Simulation summary

tetragonal ordered Ga0.875Al0.125P (space group P-4m2), -1.2% biaxial strain in the (001) plane | PBEsol+D3 | calculated band-gap energy: 1.4 eV
delafossite copper aluminum dioxide (space group R-3m), at 8 GPa | PET-OMAD-S (machine-learned potential) | elastic stiffness c44: 27.88 GPa | Poisson's ratio (Voigt–Reuss–Hill average): 0.336
tetragonal platinum lead phosphide (Pt6Pb2P) (space group I4/mmm) | r2SCAN | mean atomic volume: 18 A^3/atom
tetragonal Ti-Al-Ru compound TiAl2Ru3 (space group P4/mmm) | PBEsol | mean atomic volume: 14 A^3/atom
rhombohedral ordered InP0.5As0.25Sb0.25 (space group R3m) | HSE06 | calculated highest occupied to lowest unoccupied eigenvalue gap: 0.024 eV
tetragonal K2MnSiSe4 (space group I-42m) | r2SCAN | maximum atomic magnetic moment μ_max: 4.34 μ_B | magnetisation μ_0M: 0.00 T | FM stabilisation energy against the most favourable competing order: -10.5 meV per magnetic atom
RbNbV2O8 (space group Pnma) | r2SCAN+rVV10 | net spin moment: 0.0 μ_B/atom
cubic CsI (caesium iodide) (space group Fm-3m) | r2SCAN | net spin moment: 0.0 μ_B/atom
Ni7Be6P2 (space group R-3m) | r2SCAN | density: 6.15 g/cm3 | cohesive energy of the solid: 4.52 eV per atom | DOS at E_F: 0.52 per eV per atom
monoclinic ordered In0.5Al0.5Sb0.25P0.25As0.5 (space group Pm) | LAK (remark: doubtful: it includes the strain energy of another functional's geometry) | energy relative to the composition-weighted average of InAlPAs and InAlSbAs in their Pmn21 forms: 19.61 meV per atom
monoclinic calcium iridium oxide (CaIrO4) (space group P2/c) | r2SCAN | density: 6.41 g/cm3 | cohesive energy of the solid: 5.06 eV per atom
ZnAl2 (space group P-3m1), -2% biaxial strain in the (0001) plane | PBE | unit-cell parameter a: 2.769 Å | mean nearest-neighbour (NN) spacing: 2.769 Å | smallest first-neighbour distance of zinc: 2.769 Å